Sn3Ge3STe5 [Cm] by PET-OMAD-S (machine-learned potential) -> atomic volume 27 Å^3/atom
ZrPd3In2 [P4/mmm] by r2SCAN -> σ_abs/V for a small spherical nanoparticle in water at λ = 400–700 nm 20 μm²/μm³, σ_abs/V for a small spherical nanoparticle in water at λ = 700–1350 nm 5.5 μm²/μm³